DFT results

At the PBEsol+DMFT level, BaAg2NbS4 (I222) shows an electronic heat capacity coefficient γ of 28.408 mJ/(mol K²).
According to PBEsol+DMFT, Ti2CoAl3 (R-3m) (at 4 GPa) has an electronic heat capacity coefficient γ of 17.316 mJ/(mol K²).
According to PBEsol+DMFT, Hf3NbAl2C2 (P3m1) has an electronic heat capacity coefficient γ of 6.152 mJ/(mol K²).
At the PBEsol+DMFT level, the (11-20) surface of Ru5Co2 (R-3m) (4.0 Å film) shows an electronic heat capacity coefficient γ of 65.142 mJ/(mol K²).